DFT results

With TM, we obtain for the titanium silicide TiSi (P6_3/mmc) a DOS within ~0.2 eV of EF of 0.556 states/eV per atom and an average electron speed at the Fermi level of 5.093 10⁵ m/s.
Calculations on SrCaP4 (C2) with vdW-DF3-opt1 yield a DOS within ~0.2 eV of EF of 0.226 states/eV per atom.
Calculations on the Mo-Cr-Ga compound MoCr4Ga (F-43m) with DFT-LDA yield a DOS within ~0.2 eV of EF of 0.664 states/eV per atom.
With DFT-LDA, we obtain for the Y-Au compound YAu (Cmcm) a DOS within ~0.2 eV of EF of 0.671 states/eV per atom and an average electron speed at the Fermi level of 3.920 10⁵ m/s.
Calculations on the Ni-Cu-Sn compound Ni2CuSn (I4/mmm) (-1% equibiaxial strain in (001)) with HSE06 hybrid DFT (remark: doubtful: it relaxed to a cell whose proportions differ from the given one's by over 8%) yield a DOS within ~0.2 eV of EF of 0.421 states/eV per atom, an average electron speed at the Fermi level of 7.712 10⁵ m/s, an E_strain of 0.907 meV atom⁻¹ and a mean in-plane stress σ∥ (positive = tensile) of -1.140 GPa.
With DFT (PBEsol), we obtain for the silver silicide Ag5Si (Amm2) a DOS within ~0.2 eV of EF of 0.316 states/eV per atom.
Calculations on Ti6AlSb2 (P-62m) with WC yield a DOS within ~0.2 eV of EF of 0.496 states/eV per atom.
With HSE12+SOC, we obtain for Mo2Ti2CN3 (Imm2) a DOS within ~0.2 eV of EF of 0.369 states/eV per atom.
With DFT (PBEsol), we obtain for CoNi3Sn2 (P-3m1) (-3.6% biaxial strain in the (0001) plane, other dimensions held) a DOS within ~0.2 eV of EF of 0.611 states/eV per atom, an E_strain of 54.57 meV atom⁻¹ and a mean in-plane stress σ∥ (positive = tensile) of -19.77 GPa.
With OFR2, we obtain for ordered Ti0.5Zr0.5WC2 (P2/m) a DOS within ~0.2 eV of EF of 0.300 states/eV per atom.
Calculations on the lead arsenide Pb3As4 (P-43m) with TPSS yield a DOS within ~0.2 eV of EF of 0.128 states/eV per atom.
With r2SCAN+SOC, we obtain for AgEuSeF (P4/nmm) (+1% uniaxial deformation along [110]) a DOS within ~0.2 eV of EF of 1.315 states/eV per atom, a largest local magnetic moment (spin contribution) of 6.514 Bohr magnetons and a maximum on-site orbital magnetic moment (absolute value) of 0.176 Bohr magnetons.
Calculations on the Pd-Cu-Ag-In compound PdCu4Ag2In2 (C2/m) with HSE06 hybrid DFT (remark: doubtful: it relaxed to a cell whose proportions differ from the given one's by over 8%) yield a DOS within ~0.2 eV of EF of 0.259 states/eV per atom.
With DFT-LDA, we obtain for the barium iridium platinum oxide BaIrPtO6 (P312) a DOS within ~0.2 eV of EF of 0.611 states/eV per atom, a near-EF spin polarization of -5.74 % and a largest local magnetic moment (spin contribution) of 0.754 Bohr magnetons.
With r2SCAN meta-GGA, we obtain for the Mo-Al compound Mo2Al3 (P4/m) a DOS within ~0.2 eV of EF of 0.585 states/eV per atom.
With mBEEF, we obtain for the yttrium nickel arsenide YNiAs (P6_3/mmc) a DOS within ~0.2 eV of EF of 0.454 states/eV per atom.
Calculations on Sc3Zr (Pmm2) with SOGGA yield a DOS within ~0.2 eV of EF of 1.690 states/eV per atom, an average electron speed at the Fermi level of 1.816 10⁵ m/s, a Drude plasma energy ħω_p averaged over directions of 3.120 eV and a ρ0λ averaged over transport directions of 12.47 10⁻¹⁶ Ω m².
Calculations on the Ta-Pt-Cu compound Ta2PtCu3 (R-3m) (using the Ta2PtAl3 cell parameters) with DFT (PBEsol) yield a DOS within ~0.2 eV of EF of 1.166 states/eV per atom.
Calculations on the Mn-Al compound MnAl (Pm-3m) (-0.5% equibiaxial strain in (110)) with r2SCAN meta-GGA yield a DOS within ~0.2 eV of EF of 0.516 states/eV per atom, an average electron speed at the Fermi level of 5.571 10⁵ m/s, a near-EF spin polarization of -37.87 %, a largest local magnetic moment (spin contribution) of 3.308 Bohr magnetons, an E_strain of 0.549 meV atom⁻¹ and a mean in-plane stress σ∥ (positive = tensile) of -1.395 GPa. In the lab, unstrained MnAl (τ, P4/mmm) shows an ordered moment of 1.94 μB (for Mn).
With AM05, we obtain for the yttrium cobalt germanide YCo2Ge2 (I4/mmm) a DOS within ~0.2 eV of EF of 0.695 states/eV per atom.
With HISS, we obtain for the Mn-Co-Tl compound MnCo2Tl3 (P4/mmm) a DOS within ~0.2 eV of EF of 0.286 states/eV per atom, a near-EF spin polarization of 11.89 % and a largest local magnetic moment (spin contribution) of 4.772 Bohr magnetons.
With DFT-LDA, we obtain for the Mn-Fe-Pb compound Mn2FePb3 (Cmmm) a DOS within ~0.2 eV of EF of 0.600 states/eV per atom, a near-EF spin polarization of -23.79 %, a G_VRH of 58.84 GPa, a Hill Young's modulus EH of 150.2 GPa, a largest local magnetic moment (spin contribution) of 2.301 Bohr magnetons and an orbital moment of the most magnetic element of 0.082 Bohr magnetons.
Calculations on Ga2InAsSb2 (P3m1) with HSE06 hybrid DFT yield a DOS within ~0.2 eV of EF of 0.042 states/eV per atom.
Calculations on the titanium nitride TiN (P6_3/mmc) (starting prototype: wurtzite) with DFT-LDA yield a DOS within ~0.2 eV of EF of 0.490 states/eV per atom and an average electron speed at the Fermi level of 4.831 10⁵ m/s.